DFT-r2SCAN run on Hg3CdSe4 (R3m, #160) finished: unit cell volume (hexagonal axes, 24 atoms) = 705.1 Å³, volume per atom = 29.38 Å³
r2SCAN+rVV10 run on MnNb2S6 (C2/m, #12) (remark: not the ground state) finished: unit cell volume = 351.0 Å³, number of atoms in the cell = 18
DFT-r2SCAN run on LaNb2Al4 (I4/mmm, #139) finished: unit cell volume = 271.5 Å³, number of atoms in the cell = 14
DFT-r2SCAN run on HfTa2B7 (P-1, #2) finished: unit cell volume = 192.0 Å³, number of atoms in the cell = 20
SevenNet-l3i5 (machine-learned potential) run on Mg2CdZnSe4 (C2/m, #12) finished: unit cell volume (16 atoms) = 341.1 Å³
DFT-r2SCAN run on K3SeO4F (I4/mcm) finished: unit cell volume (Z = 4) = 606.1 Å³, volume per atom = 16.84 Å³
DFT-r2SCAN run on TiNiIn (P63/mmc) finished: unit cell volume = 93.73 Å³, number of formula units Z = 2
DFT-r2SCAN run on AuPd2 (Immm, #71) finished: unit cell volume (Z = 2) = 94.92 Å³
PET-MAD-S 1.6 (machine-learned potential) run on SnSi4C5 (P3m1) finished: unit cell volume = 114.8 Å³, number of formula units Z = 1
DFT-PBE run on cubic perovskite KPbBr3 finished: unit cell volume = 212.6 Å³, number of atoms in the cell = 5, volume per atom = 42.53 Å³
WC run on α-GeTe finished: unit cell volume (hexagonal axes) = 162.0 Å³, number of atoms in the cell = 6
r2SCAN+rVV10 run on C8H8Ag2CoN6O11 (P-1, #2) finished: unit cell volume = 721.4 Å³, number of atoms in the cell = 72
DFT-PBEsol run on NaAg2YCl6 (R-3, #148) finished: unit cell volume (hexagonal axes) = 765.3 Å³, number of formula units Z = 3, volume per atom = 25.51 Å³
MACE-MPA-0+D3(BJ) (machine-learned potential) run on Bi2ScAlO6 (R3, #146) finished: unit cell volume (hexagonal axes) = 375.1 Å³, number of atoms in the cell = 30, volume per atom = 12.50 Å³
r2SCAN+SOC run on Ac2S2Te (P-3m1, #164) finished: unit cell volume (Z = 1) = 167.7 Å³
DFT-PBEsol run on wolframite-type MgWO4 finished: unit cell volume (Z = 2) = 131.2 Å³
DFT-PBEsol run on SrTaNO2 (P4mm, #99) finished: unit cell volume (Z = 1) = 66.47 Å³, volume per atom = 13.29 Å³
DFT-PBEsol run on Rh2MoWO10 (Pmm2, #25) (remark: doubtful) finished: unit cell volume = 157.3 Å³, number of formula units Z = 1, volume per atom = 11.24 Å³
DFT-r2SCAN run on AuCu2GaS4 (C2) finished: unit cell volume (16 atoms) = 305.2 Å³
r2SCAN+rVV10 run on Li3ZnInGe2 (R3m, #160) finished: unit cell volume (hexagonal axes) = 378.6 Å³, number of atoms in the cell = 21, volume per atom = 18.03 Å³
DFT-r2SCAN run on Zn3Lu4Ga (P4/mmm) finished: unit cell volume = 166.7 Å³, number of formula units Z = 1
DFT-PBEsol run on Li2SO4 (Fddd) finished: unit cell volume (Z = 8) = 559.8 Å³
MS1 run on RbPBr6 (C2/m) finished: unit cell volume (Z = 2) = 592.7 Å³, volume per atom = 37.05 Å³
DFT-r2SCAN run on Ca3Mg2In3 (Immm, #71) finished: unit cell volume = 422.6 Å³, number of formula units Z = 2